Calculated properties

Zr4Pd3Au (Pm) by r2SCAN meta-GGA => elastic constant (C11) 206 GPa, elastic constant (C12) 135 GPa, elastic constant (C13) 124 GPa, elastic constant (C22) 208 GPa, elastic constant (C23) 125 GPa, elastic constant (C33) 147 GPa
Cd5OS4 (I-4m2) by r2SCAN meta-GGA => elastic constant (C11) 101 GPa, elastic constant (C12) 48.3 GPa, elastic constant (C13) 61.0 GPa, elastic constant (C33) 68.9 GPa, elastic constant (C44) 22.9 GPa, elastic constant (C66) 12.1 GPa
C7H10Al3FNO12P3 (P-1) by r2SCAN+rVV10 => elastic constant (C45) 3.2 GPa, elastic constant (C46) 1.7 GPa, elastic constant (C56) -0.4 GPa
intermetallic Ta3Au2 (I4/mmm) by r2SCAN meta-GGA => elastic constant (C11) 274 GPa, elastic constant (C12) 206 GPa, elastic constant (C13) 161 GPa, elastic constant (C33) 298 GPa, elastic constant (C44) 86.9 GPa, elastic constant (C66) 127 GPa
intermetallic Ti3Ni4Ga2 (P-3m1) by r2SCAN meta-GGA => elastic constant (C11) 281 GPa, elastic constant (C12) 124 GPa, elastic constant (C13) 99.6 GPa, elastic constant (C33) 309 GPa, elastic constant (C44) 27.4 GPa, elastic constant (C14) -32.3 GPa
intermetallic Mg2NiIr3Sn4 (P-4m2) by r2SCAN meta-GGA => elastic constant (C11) 124 GPa, elastic constant (C12) 100 GPa, elastic constant (C13) 105 GPa, elastic constant (C33) 206 GPa, elastic constant (C44) 9.1 GPa, elastic constant (C66) 33.9 GPa
Pt3GaO8 (platinum gallium oxide) (R-3m) by r2SCAN+rVV10 => elastic constant (C11) 322 GPa, elastic constant (C12) 116 GPa, elastic constant (C13) 37.6 GPa, elastic constant (C33) 54.7 GPa, elastic constant (C44) 14.9 GPa, elastic constant (C14) 4.8 GPa
intermetallic Ti4Ir5Cu (P4/mmm) by r2SCAN meta-GGA (remark: elastically unstable) => elastic constant (C11) 177 GPa, elastic constant (C12) 362 GPa, elastic constant (C13) 163 GPa, elastic constant (C33) 431 GPa, elastic constant (C44) 96.1 GPa, elastic constant (C66) 122 GPa
NiV3O8 (nickel vanadium oxide) (P1) by r2SCAN+U => elastic constant (C45) 0.6 GPa, elastic constant (C46) 0.0 GPa, elastic constant (C56) -2.6 GPa
intermetallic ScMg2In4 (Cmmm) by r2SCAN meta-GGA => elastic constant (C44) 26.7 GPa, elastic constant (C55) 31.3 GPa, elastic constant (C66) 34.5 GPa
CrYO4F (C2/m) by r2SCAN meta-GGA => elastic constant (C44) 16.5 GPa, elastic constant (C55) 41.1 GPa, elastic constant (C66) 9.5 GPa, elastic constant (C15) 12.2 GPa, elastic constant (C25) -5.6 GPa, elastic constant (C35) 7.1 GPa
Hf2Zr3TiN6 (hafnium zirconium titanium nitride) (C2/m) by r2SCAN meta-GGA => elastic constant (C46) 41.1 GPa
Zr2Te (zirconium telluride) (C2/m) by r2SCAN+rVV10 => elastic constant (C44) 50.0 GPa, elastic constant (C55) 30.2 GPa, elastic constant (C66) 53.8 GPa, elastic constant (C15) -11.1 GPa, elastic constant (C25) 1.4 GPa, elastic constant (C35) -3.8 GPa
CdC2O4·3H2O (P-1) by r2SCAN+rVV10 => elastic constant (C24) -3.6 GPa, elastic constant (C25) 6.5 GPa, elastic constant (C26) -2.9 GPa, elastic constant (C34) -2.1 GPa, elastic constant (C35) 7.6 GPa, elastic constant (C36) -4.3 GPa
intermetallic ScHf5 (P-62m) by r2SCAN meta-GGA => elastic constant (C11) 183 GPa, elastic constant (C12) 59.6 GPa, elastic constant (C13) 58.0 GPa, elastic constant (C33) 183 GPa, elastic constant (C44) 60.3 GPa
K6U2Mo4O21 (potassium uranium molybdenum oxide) (P-1) by r2SCAN meta-GGA => elastic constant (C44) 11.5 GPa, elastic constant (C55) 11.6 GPa, elastic constant (C66) 7.4 GPa, elastic constant (C14) 0.7 GPa, elastic constant (C15) -8.0 GPa, elastic constant (C16) -1.6 GPa
intermetallic TiTaMoRu (F-43m) by r2SCAN meta-GGA => elastic constant (C11) 408 GPa, elastic constant (C12) 143 GPa, elastic constant (C44) 78.4 GPa
MgRh2Al (P4/mmm) by r2SCAN meta-GGA => elastic constant (C11) 310 GPa, elastic constant (C12) 98.4 GPa, elastic constant (C13) 108 GPa, elastic constant (C33) 300 GPa, elastic constant (C44) 101 GPa, elastic constant (C66) 94.1 GPa
intermetallic Rh4PdIn5 (P4/mmm) by r2SCAN meta-GGA => elastic constant (C11) 223 GPa, elastic constant (C12) 118 GPa, elastic constant (C13) 152 GPa, elastic constant (C33) 181 GPa, elastic constant (C44) 80.3 GPa, elastic constant (C66) 73.3 GPa
CoGe2 (cobalt germanide) (Fm-3m) by r2SCAN meta-GGA => elastic constant (C11) 190 GPa, elastic constant (C12) 115 GPa, elastic constant (C44) 43.3 GPa
intermetallic Ni2Cu2Ga (C2/m) by r2SCAN meta-GGA => elastic constant (C11) 261 GPa, elastic constant (C12) 168 GPa, elastic constant (C13) 118 GPa, elastic constant (C22) 230 GPa, elastic constant (C23) 148 GPa, elastic constant (C33) 269 GPa
C9H6EuN3O7 (P-1) by r2SCAN+rVV10 => elastic constant (C11) 38.1 GPa, elastic constant (C12) 25.8 GPa, elastic constant (C13) 19.5 GPa, elastic constant (C22) 59.5 GPa, elastic constant (C23) 23.1 GPa, elastic constant (C33) 66.8 GPa
Ta2NbSe2S4 (Cm) by r2SCAN+rVV10 => elastic constant (C44) 9.8 GPa, elastic constant (C55) 10.8 GPa, elastic constant (C66) 60.7 GPa, elastic constant (C15) -2.7 GPa, elastic constant (C25) 2.3 GPa, elastic constant (C35) -0.1 GPa
intermetallic Pd3Ag (Cmmm) by r2SCAN meta-GGA => elastic constant (C11) 253 GPa, elastic constant (C12) 140 GPa, elastic constant (C13) 88.5 GPa, elastic constant (C22) 204 GPa, elastic constant (C23) 137 GPa, elastic constant (C33) 256 GPa